Calculated properties

r2SCAN gives HfSnGe2O7 (C2) an effective mass mn* for electrons 22° away from the c axis of 0.97 m0, a me*[010] of 1.8 m0 and an electron effective mass along a direction 5° from [101] of 5.5 m0.
r2SCAN+U+rVV10 gives the cesium sodium titanium bromide CsNa2TiBr6 (P1) an effective mass mn* for electrons 9° away from the c axis of 4.3 m0, an effective mass of electrons (13° from the normal to the a–c plane) of 16 m0 and an electron eff. mass (12° off the (100) normal) of 34 m0.
r2SCAN predicts that BaSn2BrF5 (P4/nmm) has an in-plane (ab) electron effective mass of 0.65 m0 and a c-axis electron effective mass of 0.43 m0.
r2SCAN predicts that the cesium zinc oxide Cs2Zn2O3 (C2/m) has an electron eff. mass (16° off the (100) normal) of 0.29 m0, a me*[010] of 0.30 m0 and an effective mass mn* for electrons 16° away from the c axis of 0.52 m0.
r2SCAN gives Ru2SbAs3 (Pm) an electron eff. mass (15° off the (100) normal) of 0.48 m0, a me*[010] of 0.68 m0 and an effective mass mn* for electrons 15° away from the c axis of 2.4 m0.
r2SCAN+U gives the cobalt titanium tantalum oxide CoTiTaO6 (P42nm) an in-plane (ab) electron effective mass of 1.1 m0 and a c-axis electron effective mass of 0.95 m0.
r2SCAN+rVV10 gives C2H8CaO6P2 (C2/c) a me*[010] of 0.56 m0, an effective mass mn* for electrons 3° away from the c axis of 0.58 m0 and an electron eff. mass (3° off the (100) normal) of 0.64 m0.
r2SCAN gives the sodium silver bismuth arsenide Na4Ag2BiAs (Amm2) an effective electron mass in the a direction of 0.24 m0, a c-axis electron effective mass of 0.33 m0 and a me*[010] of 0.46 m0.
r2SCAN+rVV10 gives C30H34P2S2 (P1) an effective electron mass at 15° to the a direction of 7.1 m0 and a me* at 19° from the ab-plane normal of 31 m0.
r2SCAN+rVV10 predicts that RbAtF (I4/mmm) has an in-plane (ab) electron effective mass of 1.1 m0 and a c-axis electron effective mass of 0.43 m0.
r2SCAN+U gives Cu2Co3O8 (P-1) an effective mass of electrons (20° from the normal to the a–c plane) of 1.0 m0, an effective electron mass at 3° to the a direction of 5.1 m0 and an electron effective mass perpendicular to the ab plane of 38 m0.
r2SCAN+rVV10 gives BaCa2S3 (P-3m1) an in-plane (ab) electron effective mass of 0.43 m0 and a c-axis electron effective mass of 0.48 m0.
r2SCAN+rVV10 gives C12H14N4O5 (P-1) a me* at 18° from the ab-plane normal of 5.2 m0.
r2SCAN predicts that the cesium gallium titanium oxide CsGaTiO4 (Cm) has a me* at 15° from the ab-plane normal of 16 m0, a me*[010] of 27 m0 and an effective electron mass at 15° to the a direction of 34 m0.
r2SCAN gives Li3Pa2PuSe6 (C2/m) an effective electron mass in the a direction of 1.5 m0, a me*[010] of 1.7 m0 and an electron effective mass perpendicular to the ab plane of 20 m0.
r2SCAN+rVV10 gives the lanthanum scandium selenide LaScSe3 (Pnma) a me*[010] of 0.42 m0, an effective electron mass in the a direction of 0.56 m0 and a c-axis electron effective mass of 0.72 m0.